First-principles data

Br8 Fe2 La1 (Cm) by r²SCAN+U+rVV10 → E_form -1.18 eV/atom
Cu1 P1 S3 (C2/m) by r²SCAN+rVV10 → E_form -0.25 eV/atom
C3 Hf4 (C2/m) by DFT (r2SCAN) → E_form -0.97 eV/atom
O6 Pd1 Sb2 Sr1 (R3) by DFT (r2SCAN) → E_form -1.37 eV/atom
Cr3 Na3 S8 Si1 (R-3m) by DFT (r2SCAN) → E_form -1.16 eV/atom
H6 Li1 Mg2 Re1 (R-3m) by DFT (r2SCAN) → E_form -0.27 eV/atom
Ca2 P2 S6 (P21/c) by DFT (r2SCAN) → E_form -1.25 eV/atom
Ta4Pt5Ge5 (I-4) by DFT (r2SCAN) → E_form -0.53 eV/atom
Cs1 Na2 O4 Sb1 (I-42m) by DFT (LDA) → E_form -1.83 eV/atom
B2 Ga1 P2 Sb1 (P3m1) by revTPSS → E_form 0.08 eV/atom
Mg5Au4Bi (P4/mmm) by DFT (r2SCAN) → E_form -0.50 eV/atom
As2 Ca1 Ni5 (Immm) by DFT (r2SCAN) → E_form -0.41 eV/atom
monoclinic lead(II) chromate by DFT (r2SCAN) → E_form -1.77 eV/atom [experimental value: formation enthalpy = -930.9 kJ/mol (298.15 K)]
Pd1 Te5 (P-3m1) by DFT (r2SCAN) → E_form -0.10 eV/atom
As1 Dy15 O24 (R3) by HSEsol → E_form -3.62 eV/atom
Nb1 Pt2 (Immm) by r²SCAN+SOC → E_form -0.75 eV/atom